Computed values

monoclinic niobium trisulfide (space group P21/m, monoclinic); rev-vdW-DF2; volume of the unit cell (Z = 2): 145.0 Å³